DFT results

We ran r2SCAN on orthorhombic MgPd₂Al₅ [Immm] and found that its energy above hull (E_hull) is 71 meV per atom, its cohesive energy of the solid is 3.94 eV/atom, its density of states at the Fermi energy is 0.36 per eV per atom, its unrenormalized Sommerfeld coefficient γ0 is 6.88 mJ/(mol K²) and its ρ_calc is 4.52 g/cc. When NbCo4Zn [F-43m] is calculated with r2SCAN, the energy above hull (E_hull) is 94 meV per atom, the cohesive energy of the solid is 4.50 eV/atom, the density of states at the Fermi energy is 1.14 per eV per atom, the unrenormalized Sommerfeld coefficient γ0 is 16.14 mJ/(mol K²) and the ρ_calc is 8.82 g/cc. When tetragonal Li₄ZnAl₃ [P4̄m2] is calculated with r2SCAN, the energy above hull (E_hull) is 0.0 meV per atom, the cohesive energy of the solid is 2.55 eV/atom, the density of states at the Fermi energy is 0.17 per eV per atom, the unrenormalized Sommerfeld coefficient γ0 is 3.20 mJ/(mol K²) and the ρ_calc is 2.37 g/cc. We ran r2SCAN on Ta2NbPt [P42/mmc] and found that its energy above hull (E_hull) is 0.0 meV per atom, its cohesive energy of the solid is 7.47 eV/atom, its density of states at the Fermi energy is 1.19 per eV per atom, its unrenormalized Sommerfeld coefficient γ0 is 11.20 mJ/(mol K²), its ρ_calc is 15.65 g/cc and its formation energy with SOC is -0.478 eV/atom. We ran r2SCAN on tetragonal Y₂CuAl₇ [P4mm] and found that its energy above hull (E_hull) is 58 meV per atom, its cohesive energy of the solid is 4.11 eV/atom, its density of states at the Fermi energy is 0.34 per eV per atom, its unrenormalized Sommerfeld coefficient γ0 is 8.0 mJ/(mol K²) and its ρ_calc is 3.79 g/cc. When orthorhombic Ni₄PtGa₃ [Pmma] is calculated with r2SCAN, the energy above hull (E_hull) is 88 meV per atom, the cohesive energy of the solid is 4.44 eV/atom, the density of states at the Fermi energy is 0.55 per eV per atom, the unrenormalized Sommerfeld coefficient γ0 is 10.32 mJ/(mol K²), the ρ_calc is 10.82 g/cc and the formation energy with SOC is -0.334 eV/atom. We ran r2SCAN on rhombohedral Sc₃TiNi₈ [R3m] and found that its energy above hull (E_hull) is 39 meV per atom, its cohesive energy of the solid is 4.94 eV/atom, its density of states at the Fermi energy is 0.82 per eV per atom, its unrenormalized Sommerfeld coefficient γ0 is 23.2 mJ/(mol K²) and its ρ_calc is 6.89 g/cc. When cubic NbCo₁₀B₃ [Fm3̄m] is calculated with r2SCAN, the energy above hull (E_hull) is 60 meV per atom, the cohesive energy of the solid is 5.32 eV/atom, the density of states at the Fermi energy is 0.36 per eV per atom, the unrenormalized Sommerfeld coefficient γ0 is 12.0 mJ/(mol K²) and the ρ_calc is 8.41 g/cc.